Computed values

Ho2S3 (holmium sesquisulfide) [Pnma, no. 62], at 600 K by r2SCAN → phonon thermal conductivity along the a axis 1.5 W/mK, b-axis lattice thermal conductivity 2.2 W/mK, lattice thermal conductivity κl in the c direction 1.6 W/mK
AgInBi [Immm, no. 71] by r2SCAN+rVV10 → DOS at the Fermi level 0.42 per eV per atom